Computed values

The (110) facet of Ca2V2O7(O2) (C2/c) (outermost layer 2 O, subsurface CaO2) was studied in r2SCAN meta-GGA, where its filled surface states above valence top equals 0.26 eV, its empty surface states below conduction bottom equals 0.19 eV and its tensile surface stress averaged over directions equals -0.2 N/m.
K2ScP2S7 (P-1) was studied in r²SCAN+rVV10, where its bulk over shear modulus equals 2.18, its longitudinal sound speed equals 4.16 km/s, its transverse sound speed equals 2.22 km/s, its mean sound speed equals 2.48 km/s, its Debye temperature equals 254 K and its minimum lattice thermal conductivity equals 0.57 W/(m K).
Within r²SCAN+rVV10 shifted to the HSE06 gap, RbMg4Bi2As (P4/mmm) is found to have a computed onset above band gap of 0.22 eV, an onset of direct absorption at 10 per μm of 2.46 eV, a direct absorption at 589 nm of 5.7 per μm and an efficiency of an ideal solar cell 0.5 μm thick by direct absorption of 23.8 %.
C11H14N4O9Zn (P-1) was studied in r²SCAN+rVV10, where its electrons per atom (filled shells, Zn 3d) equals 9.9, its band centre from the valence band top (filled shells, Zn 3d) equals -4.64 eV, its electrons per atom (filled shells, C 2p) equals 2.4, its band centre from the valence band top (filled shells, C 2p) equals -5.52 eV, its electrons per atom (filled shells, O 2p) equals 4.8 and its band centre from the valence band top (filled shells, O 2p) equals -4.08 eV.
YZrGe (I4/mmm) was studied in r2SCAN meta-GGA, where its formation energy equals -0.79 eV per atom.
Within HSE06 hybrid DFT, Mg4ZnSe5 (R3m) (remark: without LO-TO splitting) is found to have a highest zone-center phonon of 334 cm⁻¹.
SrCaYBiO6 (P222) was studied in r2SCAN meta-GGA, where its energy above hull equals 33 meV/atom, its cohesive energy equals 5.37 eV/atom, its density equals 5.96 g/cm³ and its formation energy with spin-orbit coupling equals -2.586 eV/atom.
CdAtBr (P21/m) was studied in r²SCAN shifted to the HSE06 gap + spin-orbit coupling, where its refractive index at long wavelengths equals 2.30, its electronic permittivity equals 5.30, its refractive index at 589 nm equals 2.53, its birefringence at long wavelengths equals 0.073, its birefringence at 589 nm equals 0.177 and its onset of direct absorption at 1 per μm equals 1.99 eV.
ZrMo3S5Te3 (P3m1) was studied in rVV10, where its lowest optical phonon at the zone centre (negative if imaginary) equals 15.19 cm⁻¹.
Within r2SCAN meta-GGA, Hf2ZrPd (P4/mmm) is found to have a mean Bader charge (Hf) of 0.55 e, a mean Bader charge (Zr) of 0.47 e and a mean Bader charge (Pd) of -1.56 e.
Y2Sc (I4/mmm) was studied in r2SCAN meta-GGA, where its site moments (Y) equals -0.12 μB and its site moments (Sc) equals 0.75 μB.
Zn2Ge2Sb3P (C2) was studied in r2SCAN meta-GGA, where its density equals 5.36 g/cm³, its energy above competing phases equals 40 meV/atom and its cohesive energy equals 2.80 eV/atom.